Within DFT (PBEsol), the zirconium niobium nitride ZrNbN2 in P-6m2 is found to have a formation energy of -1.58 eV atom⁻¹.
BiSbSeTe2 in R3m was studied in RPBE+D3, where its formation energy equals -0.22 eV atom⁻¹.
Within PET-OMAD-S (machine-learned potential), the hafnium titanium carbide Hf2TiC3 in Immm is found to have a formation energy of -0.94 eV atom⁻¹.
Within DFT (r2SCAN), RbTlGeTe4 in I-4 is found to have a formation energy of -0.39 eV atom⁻¹.